RbAcHgSe₃ in P2₁/m, no. 11 | r2SCAN+rVV10 | occupied Ac 5f band center relative to the valence band maximum: -2.14 eV | selenium 4p occupation number per atom: 4.8 | occupied Se 4p band center relative to the valence band maximum: -1.44 eV
AgScSeS in Cm, no. 8 | r2SCAN meta-GGA | occupied S 3p band center relative to the valence band maximum: -3.25 eV
K₂SiTe₅ in I4/mcm, no. 140 | r2SCAN+rVV10 | occupied Te 5p band center relative to the valence band maximum: -2.43 eV
LiTlAg₂Br₆ in R3, no. 146 | r2SCAN+rVV10 | occupied Br 4p band center relative to the valence band maximum: -2.41 eV
Sc₂TeSe₂ in Immm, no. 71 | r2SCAN+rVV10 | occupied Se 4p band center relative to the valence band maximum: -2.79 eV
Rb₃Y₂ScTe₆ in C2/m, no. 12 | r2SCAN+rVV10 | occupied Te 5s band center relative to the valence band maximum: -10.16 eV | tellurium 5p occupation number per atom: 4.9 | occupied Te 5p band center relative to the valence band maximum: -1.78 eV
TlCdMnCl₅ in C2/c, no. 15 | r2SCAN+U+rVV10 | occupied Mn 3d band center relative to the valence band maximum: -2.51 eV | chlorine 3p occupation number per atom: 5.6 | occupied Cl 3p band center relative to the valence band maximum: -1.96 eV
Sr₂GeSb₂ in P2₁/c, no. 14 | r2SCAN+rVV10 | occupied Sb 5p band center relative to the valence band maximum: -1.77 eV
Rb₃PaSb₃Se₈ in R3̄m, no. 166 | r2SCAN+rVV10 | occupied Sb 5s band center relative to the valence band maximum: -9.02 eV | antimony 5p occupation number per atom: 2.3 | selenium 4p occupation number per atom: 4.7 | occupied Se 4p band center relative to the valence band maximum: -3.23 eV
Cs₃PbGe₂Br₉ in P3̄m1, no. 164 | r2SCAN+rVV10 | occupied Ge 4s band center relative to the valence band maximum: -7.34 eV | germanium 4p occupation number per atom: 1.7 | bromine 4p occupation number per atom: 5.5 | occupied Br 4p band center relative to the valence band maximum: -3.24 eV
FrPaTe3 in Pm-3m | r2SCAN+rVV10 | occupied Te 5p band center relative to the valence band maximum: -2.13 eV
Cs2TaI2Br4 in I4/mmm | r2SCAN+rVV10 | occupied Br 4p band center relative to the valence band maximum: -3.93 eV
CsLuZnTeSe₂ in Cmcm, no. 63 | r2SCAN+rVV10 | occupied Zn 3d band center relative to the valence band maximum: -6.81 eV | tellurium 5s occupation number per atom: 1.8 | occupied Te 5s band center relative to the valence band maximum: -10.93 eV | tellurium 5p occupation number per atom: 4.9 | occupied Te 5p band center relative to the valence band maximum: -2.18 eV | selenium 4p occupation number per atom: 4.9
CaYCuSe2S in Cmcm | r2SCAN meta-GGA | occupied S 3p band center relative to the valence band maximum: -3.54 eV
KNaPu2Br8 in P2/m | r2SCAN+U | occupied Br 4p band center relative to the valence band maximum: -1.78 eV
TlCrBr4 in C2/c | r2SCAN+U+rVV10 | occupied Br 4p band center relative to the valence band maximum: -2.17 eV
Pb₂PtBr₈ in C2/m, no. 12 | r2SCAN+rVV10 | occupied Br 4p band center relative to the valence band maximum: -1.92 eV
TlHgInI₂ in P2₁/m, no. 11 | r2SCAN+rVV10 | occupied In 5s band center relative to the valence band maximum: -2.98 eV | indium 5p occupation number per atom: 1.2 | iodine 5p occupation number per atom: 5.2 | occupied I 5p band center relative to the valence band maximum: -1.99 eV
AuSbI₄ in C2/c, no. 15 | r2SCAN+rVV10 | occupied I 5p band center relative to the valence band maximum: -2.01 eV
K₂Tl₃Br₅ in C2/m, no. 12 | r2SCAN+rVV10 | occupied Br 4p band center relative to the valence band maximum: -1.52 eV
Fr₂AgAmCl₆ in Fm3̄m, no. 225 | r2SCAN+rVV10 | occupied Cl 3p band center relative to the valence band maximum: -2.95 eV
LiCd₂AlTe₄ in I4̄, no. 82 | r2SCAN+rVV10 | occupied Te 5p band center relative to the valence band maximum: -1.80 eV
ordered CeI₀.₅Cl₂.₅ in Pm, no. 6 | r2SCAN+U | occupied Cl 3p band center relative to the valence band maximum: -2.87 eV
CsLiNp₂Se₄ in Cmcm, no. 63 | r2SCAN+rVV10 | occupied Se 4p band center relative to the valence band maximum: -2.86 eV